First-principles data

DFT (PBEsol) run on TaP in P-6m2, hexagonal finished: volume of the unit cell = 31.00 Å³, number of atoms in the cell = 2
r2SCAN meta-GGA run on Nb2Ni in P42/mnm finished: volume of the conventional unit cell (30 atoms) = 463.5 Å³, volume per atom = 15.45 Å³
r2SCAN meta-GGA run on AgNiGaAl in P4mm finished: unit cell volume = 56.44 Å³, number of formula units Z = 1, volume per atom = 14.11 Å³
r2SCAN meta-GGA run on chalcopyrite ZnGeP2 in I-42d finished: volume of the unit cell (Z = 4) = 318.7 Å³
DFT-LDA run on CuAl4 in R-3m, rhombohedral finished: volume of the unit cell (hexagonal axes, Z = 3) = 218.1 Å³, volume per atom = 14.54 Å³
DFT (PBEsol) run on Cd2HgSTe2 in Imm2, orthorhombic finished: cell volume V (Z = 2) = 370.0 Å³, volume per atom = 30.83 Å³
MACE-MPA-0 (machine-learned potential) run on Ba2Al3GaO8 in P3, trigonal finished: cell volume V = 220.9 Å³, number of formula units Z = 1
r2SCAN meta-GGA run on Hf8BN7 in Fm-3m finished: unit cell volume = 759.7 Å³, number of atoms in the cell = 64, volume per atom = 11.87 Å³
r2SCAN meta-GGA run on Ga2B2P3Sb in P3m1, trigonal finished: volume of the unit cell = 142.1 Å³, number of formula units Z = 1, volume per atom = 17.77 Å³
DFT-LDA run on ZnCd3STe3 in P3m1, trigonal finished: unit cell volume = 237.6 Å³, number of atoms in the cell = 8
HSE12s run on ScPdCuSn in F-43m finished: unit cell volume (16 atoms) = 272.4 Å³
r2SCAN meta-GGA run on DyCu2Si2 in I4/mmm, tetragonal finished: cell volume = 154.8 Å³, number of atoms in the cell = 10, volume per atom = 15.48 Å³